Calculated properties

Formula & Symmetry & Theory & Area-weighted surface energy of the Wulff shape (MLIP-relaxed slabs, no DFT relaxation) [J m⁻²] & Percentage area of the dominant form in the equilibrium habit, from slabs optimised with a machine-learned interatomic potential and not DFT [%] & Wulff shape flatness (MLIP-relaxed slabs, no DFT relaxation) & Elongation of the Wulff construction from slabs optimized with a machine learning interatomic potential but not with DFT & Wulff shape sphericity (MLIP-relaxed slabs, no DFT relaxation) \\
\hline
MgGa2SiN4 & Pmn2_1 & a learned potential, on slabs that it relaxed and DFT didn't & 2.34 & 39 & 1.04 & 1.43 & 0.91 \\